[DFT-LDA] MgAu6In (space group P-6m2): volume of the conventional unit cell (8 atoms) = 136.0 Å³
[GGA-PBEsol] Pb2CGe (space group R3m): volume of the conventional unit cell (hexagonal axes, 12 atoms) = 296.4 Å³
[PET-MAD-S 1.6 (machine-learned potential)] GeSb2SeTe3 (space group R3m, #160): volume of the conventional unit cell (hexagonal axes, 21 atoms) = 598.2 Å³
[rVV10] CBrN (space group I4mm, #107): volume of the conventional unit cell (6 atoms) = 150.0 Å³
[GGA-PBEsol] Sr2AsI (space group R-3m, #166): volume of the conventional unit cell (hexagonal axes) = 415.7 Å³, number of atoms in the cell = 12
[AM05] Rb3AuBr2 (space group I4/mmm, #139): volume of the conventional unit cell (12 atoms) = 515.4 Å³
[HSE] Ba2LaFeO6 (space group Fm-3m, #225) (remark: not the ground state): volume of the conventional unit cell (Z = 4) = 586.7 Å³
[r²SCAN] V5Al8 (space group Fmm2, #42): volume of the conventional unit cell = 1571 Å³, number of formula units Z = 8
[GFN1-xTB (tight binding)] Rh8Au (space group I4/mmm, #139): volume of the conventional unit cell = 263.9 Å³, number of atoms in the cell = 18
[HSE] O3-NaScO2 (space group R-3m, #166): volume of the conventional unit cell (hexagonal axes, 12 atoms) = 140.2 Å³
[CHGNet 0.3.0 (machine-learned potential)] Ni4ZnO8 (space group R-3m, #166): volume of the conventional unit cell (hexagonal axes, Z = 3) = 419.0 Å³
[r2SCAN+rVV10] NbRu5NiAl5 (space group I-4m2, #119): volume of the conventional unit cell = 321.8 Å³, number of atoms in the cell = 24
[GGA-PBE] TiCl3 (space group C2/m): volume of the conventional unit cell = 442.4 Å³, number of formula units Z = 4, volume per atom = 27.65 Å³
[r²SCAN] Ca5AsCl7 (space group R-3m, #166): volume of the conventional unit cell (hexagonal axes) = 2289 Å³, number of atoms in the cell = 78
[r²SCAN] Na2NpF6 (space group C2, #5): volume of the conventional unit cell = 448.6 Å³, number of formula units Z = 4, volume per atom = 12.46 Å³
[r²SCAN] CeTiGe2 (space group Cmcm, #63): volume of the conventional unit cell = 350.6 Å³, number of formula units Z = 4, volume per atom = 21.91 Å³
[SevenNet-l3i5 (machine-learned potential)] Ba3HfZr2O9 (space group Cmmm, #65): volume of the conventional unit cell (Z = 2) = 456.7 Å³
[r²SCAN] LiZnH2 (space group P4/mmm, #123): volume of the conventional unit cell (4 atoms) = 36.28 Å³
[BEEF-vdW] LaScSb (space group P4/nmm, #129): volume of the conventional unit cell (Z = 2) = 172.8 Å³
[GGA-PBEsol] WFeB2 (space group Pnma, #62): volume of the conventional unit cell = 145.4 Å³, number of formula units Z = 4
[rev-vdW-DF2] MgRh2O6 (space group P-31m, #162): volume of the conventional unit cell (Z = 1) = 95.84 Å³
[PET-MAD-S 1.6 (machine-learned potential)] Hf3ZrN4 (space group Pm-3m): volume of the conventional unit cell = 94.05 Å³, number of formula units Z = 1
[r²SCAN] NiMoO3 (space group P-1, #2): volume of the conventional unit cell (Z = 2) = 103.2 Å³, volume per atom = 10.32 Å³
[GGA-PBEsol] Ta10Ge5Si (space group Fmm2, #42): volume of the conventional unit cell = 1036 Å³, number of formula units Z = 4, volume per atom = 16.18 Å³
[PBE+D3(BJ)] ZrSnSe4 (space group P2/m, #10): volume of the conventional unit cell (6 atoms) = 151.0 Å³, volume per atom = 25.17 Å³
[SevenNet-l3i5 (machine-learned potential)] BaMg2LaCu (space group P4/mmm, #123): volume of the conventional unit cell (Z = 1) = 150.7 Å³, volume per atom = 30.14 Å³
[r²SCAN] Hf5Mn4Al (space group P4/mmm, #123): volume of the conventional unit cell (Z = 1) = 168.9 Å³
[r2SCAN+D3(BJ)] InGeTe3 (space group P-31m): volume of the conventional unit cell = 319.4 Å³, number of atoms in the cell = 10, volume per atom = 31.94 Å³
[r2SCAN+rVV10] CdB2SiO6 (space group R-3, #148): volume of the conventional unit cell (hexagonal axes) = 271.4 Å³, number of formula units Z = 3
[GGA-PBEsol] In3PAs2 (space group P63mc): volume of the conventional unit cell (12 atoms) = 327.5 Å³, volume per atom = 27.29 Å³
[r²SCAN] ScCo3Al2 (space group P-3m1, #164): volume of the conventional unit cell = 150.8 Å³, number of atoms in the cell = 12
[r2SCAN+U+rVV10] Lu3CuO6 (space group P-1, #2): volume of the conventional unit cell (10 atoms) = 120.7 Å³, volume per atom = 12.07 Å³